crystal & symmetry & lab value & functional & result \\
\hline
TiLaN$_2$ & Pmmn & - & r2SCAN, harmonic, at constant volume & harmonic heat capacity C$_V$ at 298 K (r2SCAN) 80.4 J/(mol K) \\
InPtEu & Pnma & - & DFT (r2SCAN) & energy above hull (E$_{hull}$) 0.0 meV atom⁻¹; crystal binding energy relative to isolated atoms 4.39 eV/atom; total density of states (TDOS) at E$_F$ 0.86 per eV per atom; γ$_{bare}$ 6.06 mJ/(mol K²); crystallographic density D$_x$ 10.95 g/cm³; formation energy per atom including spin-orbit coupling -0.952 eV/atom \\
Cu2ScGaO4 & P-3m1 & - & DFT (r2SCAN) & S$_{vib}$ at 50 K 15.2 J/(mol K); S$_{vib}$ at 100 K 48.8 J/(mol K); S$_{vib}$ at 200 K 115.2 J/(mol K); S$_{vib}$ at 298 K 171.2 J/(mol K); S$_{vib}$ at 600 K 292.8 J/(mol K); S$_{vib}$ at 1000 K 389.6 J/(mol K) \\
IrNiZr$_2$ & Amm2 & - & DFT (r2SCAN) & energy above hull (E$_{hull}$) 16 meV atom⁻¹; crystal binding energy relative to isolated atoms 6.50 eV/atom; total density of states (TDOS) at E$_F$ 0.77 per eV per atom; γ$_{bare}$ 7.28 mJ/(mol K²); crystallographic density D$_x$ 10.23 g/cm³; formation energy per atom including spin-orbit coupling -0.712 eV/atom \\
SrPd & Cmcm & - & DFT (r2SCAN) & S$_{vib}$ at 50 K 16.4 J/(mol K); S$_{vib}$ at 100 K 41.4 J/(mol K); S$_{vib}$ at 200 K 73.0 J/(mol K); S$_{vib}$ at 298 K 92.4 J/(mol K); S$_{vib}$ at 600 K 127.0 J/(mol K); S$_{vib}$ at 1000 K 152.4 J/(mol K) \\
B2 GaNi & - & - & DFT (r2SCAN) & energy above hull (E$_{hull}$) 40 meV atom⁻¹; crystal binding energy relative to isolated atoms 4.11 eV/atom; total density of states (TDOS) at E$_F$ 0.40 per eV per atom; γ$_{bare}$ 1.88 mJ/(mol K²); crystallographic density D$_x$ 8.95 g/cm³ \\
In$_2$ZnCsAs$_3$ & P4$_2$/mmc & - & r2SCAN+rVV10, harmonic, at constant volume & harmonic heat capacity C$_V$ at 298 K (r2SCAN) 168.0 J/(mol K) \\
Zn$_4$PtY$_5$ & P4/mmm & - & DFT (r2SCAN) & energy above hull (E$_{hull}$) 15 meV atom⁻¹; crystal binding energy relative to isolated atoms 3.79 eV/atom; total density of states (TDOS) at E$_F$ 0.76 per eV per atom; γ$_{bare}$ 17.9 mJ/(mol K²); crystallographic density D$_x$ 6.71 g/cm³; formation energy per atom including spin-orbit coupling -0.569 eV/atom \\
IrPt2 & P-3m1 & - & DFT (PBEsol) & lowest optical-branch frequency at the BZ center (negative for an imaginary mode) 83.15 cm^-1; mean linear thermal expansivity at 300 K 7.566 10⁻⁶/K; CTE perpendicular to c at 300 K 7.457 10⁻⁶/K; c-axis coefficient of thermal expansion (CTE) at 300 K 7.785 10⁻⁶/K; thermodynamic Grüneisen parameter γ$_{th}$ at 300 K 2.564; heat capacity C$_p$ at 300 K 76.62 J/(mol K) \\
dilanthanum triselenide (La2Se3) & P2$_1$/m & La2Se3 (I-43d): standard entropy 202.2 J/(mol K) (298.15 K, low-temperature calorimetry) & r2SCAN+rVV10 & S$_{vib}$ at 50 K 28.5 J/(mol K); S$_{vib}$ at 100 K 82.0 J/(mol K); S$_{vib}$ at 200 K 157.0 J/(mol K); S$_{vib}$ at 298 K 204.5 J/(mol K); S$_{vib}$ at 600 K 290.0 J/(mol K); S$_{vib}$ at 1000 K 353.5 J/(mol K) \\
FeSbAs & Pmn2$_1$ & - & PBEsol+DMFT & electronic specific heat coefficient C$_{el}$/T 5.802 mJ/(mol K²) \\
NiV$_2$O$_{10}$P$_2$ & P2$_1$/c & - & r2SCAN+U & Cv (T = 50 K) 24 J/(mol K); Cv (T = 100 K) 87 J/(mol K); Cv (T = 200 K) 188 J/(mol K); Cv (T = 298 K) 246 J/(mol K); Cv (T = 600 K) 326 J/(mol K); Cv (T = 1000 K) 354 J/(mol K) \\